At the r2SCAN+rVV10 level, MgIn2 (105) (I4/mmm, no. 139) shows a surface energy σ of 0.64 J/m2.

At the DFT-r2SCAN level, Ca2Al3Ge (11-23) (R-3m, no. 166) shows a surface energy σ of 0.96 J/m2.

At the DFT-r2SCAN level, ZnGe2(NH3)2(CH3)2SeS3 (101) (P1, no. 1) (remark: may be polar) shows a surface energy σ of 0.18 J/m2.

According to DFT-r2SCAN, SrS2 (112) (I4/mcm, no. 140) (top layer S, then Sr2S2) has a surface energy σ of 0.60 J/m2.

According to DFT-r2SCAN, MgGa2SiN4 (120) (Pmn2_1, no. 31) has a surface energy σ of 1.94 J/m2.

According to DFT-r2SCAN, Ba3Sr3Ca (0001) (P6_3/m, no. 176) (slab thickness = 13.7 Å) has a surface energy σ of 0.36 J/m2.

At the DFT-r2SCAN level, Al2GeSe (001) (I-42d, no. 122) (top layer half a plane of Al, then GeSe) shows a surface energy σ of 0.96 J/m2.

According to DFT-r2SCAN, Na2Se (0001) (P6_3/mmc, no. 194) (remark: may be polar) has a surface energy σ of 0.62 J/m2.

At the DFT-r2SCAN level, the (11-20) surface of CoPd (P-6m2) (6.6 Å film) shows a surface energy σ of 1.82 J/m2.

According to DFT-r2SCAN, PtGeTe (110) (P2_13, no. 198) has a surface energy σ of 1.04 J/m2.

At the r2SCAN+rVV10 level, Cs3In2Sb2 (001) (Immm, no. 71) shows a surface energy σ of 0.18 J/m2.

According to r2SCAN+D4, the (001) surface of GeAsSe (Pnna) has a surface energy σ of 0.13 J/m2.

At the TM level, CaZnSbH (11-20) (R-3m, no. 166) (slab thickness = 8.6 Å) (remark: doubtful: it includes the strain energy of another functional's geometry) shows a surface energy σ of 0.59 J/m2.

According to r2SCAN+rVV10, CaHgCd2Se4 (110) (I-42m, no. 121) (remark: perhaps lowered by a distortion) has a surface energy σ of 0.43 J/m2.

According to r2SCAN+rVV10, Cd6InSb4I3 (311) (Fm-3m, no. 225) has a surface energy σ of 0.24 J/m2.

According to r2SCAN+U+rVV10, CsMoTcO7 (301) (Pnnm, no. 58) has a surface energy σ of 0.38 J/m2.